First-principles data

Within HSEsol, a (11-20)-oriented surface of hexagonal UHg2 in #191 (10.1 Å thick layer) (remark: doubtful: it includes the strain energy of another functional's geometry) is found to have a surface energy of 1.05 J/m².
Within r²SCAN, a (111)-oriented surface of cubic Na7NbO6 in #198 (remark: may be polar) is found to have a surface energy of 0.59 J/m².
A (130)-oriented surface of orthorhombic RbZnScTe3 in #63 was studied in r²SCAN+rVV10, where its surface energy equals 0.38 J/m².
A (20-1)-oriented surface of monoclinic NaCu2(SeO4)2(OH)2 in #12 (outermost layer O, subsurface O, Se and H) was studied in r²SCAN, where its surface energy equals 0.38 J/m².
The (021) surface of Ga8Nb7SbO32 in Cm was studied in r²SCAN, where its surface energy equals 0.95 J/m².
A (001)-oriented surface of monoclinic ordered K0.5Na0.5Cu3S2 in #12 was studied in r²SCAN+rVV10, where its surface energy equals 0.46 J/m².
Within r²SCAN, a (110)-oriented surface of triclinic Lu8Ge3RuO20 in #1 (remark: may be polar) is found to have a surface energy of 1.06 J/m².
A (110)-oriented surface of double perovskite Ba2MnMoO6 was studied in r²SCAN+U, where its surface energy equals 0.93 J/m².
A (010)-oriented surface of MnP-type nickel germanide (6.9 Å thick layer) was studied in r²SCAN, where its surface energy equals 1.60 J/m².
The (11-20) surface of MnFeGe in P-3m1 was studied in r²SCAN, where its surface energy equals 1.39 J/m².
The (001) surface of InSn in P4/mmm was studied in r²SCAN+rVV10, where its surface energy equals 0.57 J/m².
Within HISS, the (110) surface of MoCoGa in F-43m (9.8 Å film) (remark: doubtful: it includes the strain energy of another functional's geometry) is found to have a surface energy of 2.94 J/m².
A (210)-oriented surface of cubic ordered Mg0.75Hg0.25S in #215 (outermost layer half a layer of Mg, subsurface S) was studied in r²SCAN, where its surface energy equals 0.73 J/m².
A (112)-oriented surface of tetragonal In4As3S in #121 was studied in r²SCAN+rVV10, where its surface energy equals 0.58 J/m².
A (100)-oriented surface of tetragonal Ba4LaO5 in #79 was studied in r²SCAN+rVV10, where its surface energy equals 0.68 J/m².
A (110)-oriented surface of B2 ScPd (outermost layer ScPd, subsurface ScPd) was studied in r²SCAN, where its surface energy equals 1.28 J/m².
A (001)-oriented surface of orthorhombic CaLaCuSe2S in #63 (outermost layer half a layer of CaCuS, subsurface Se) was studied in r²SCAN, where its surface energy equals 0.57 J/m².
Within PBEsol, a (11-20)-oriented surface of hexagonal Zr4InC2S in #187 (8.4 Å thick layer) is found to have a surface energy of 2.31 J/m².
A (10-12)-oriented surface of hexagonal CaAl5 in #191 was studied in r²SCAN+rVV10, where its surface energy equals 1.04 J/m².
A (010)-oriented surface of orthorhombic Cs2PdAuO4 in #38 (5.2 Å thick layer) was studied in SevenNet-l3i5 (machine-learned potential), where its surface energy equals 0.13 J/m².
A (310)-oriented surface of monoclinic MoMn4C2 in #15 was studied in r²SCAN, where its surface energy equals 1.96 J/m².
A (30-31)-oriented surface of hexagonal CaAu2Zn3 in #191 was studied in r²SCAN, where its surface energy equals 1.01 J/m².
A (110)-oriented surface of tetragonal Mg2Ni2H5 in #123 (treated as non-magnetic) was studied in r²SCAN, where its surface energy equals 0.81 J/m².
Within r²SCAN, the (101) surface of MgNbPd6 in P4/mmm (ending in half a plane of MgPd over 2 Pd) is found to have a surface energy of 1.99 J/m².
Within r²SCAN, a (101)-oriented surface of tetragonal PrZnSbO in #129 (outermost layer Sb, subsurface ZnO) is found to have a surface energy of 0.75 J/m².
Within r²SCAN+rVV10, a (100)-oriented surface of monoclinic Gd3MnI3 in #11 (outermost layer I, subsurface I and Gd) is found to have a surface energy of 0.24 J/m².
The (10-3) surface of I2O5 in P21/c was studied in r²SCAN, where its surface energy equals 0.28 J/m².
Within r²SCAN, the (101) surface of Co2Al9 in P21/c (no spin) is found to have a surface energy of 1.50 J/m².
A (101)-oriented surface of orthorhombic ordered Ga0.5Al0.5I2 in #52 was studied in r²SCAN, where its surface energy equals 0.04 J/m².
A (010)-oriented surface of orthorhombic BiNbO4 (bismuth niobate) in #36 (outermost layer O, subsurface Bi) was studied in r²SCAN, where its surface energy equals 0.72 J/m².
The (010) surface of HfTi5O12 in Cmmm was studied in r²SCAN, where its surface energy equals 0.67 J/m².
Within r²SCAN, a (001)-oriented surface of monoclinic Cs3TlSb2 in #12 is found to have a surface energy of 0.13 J/m².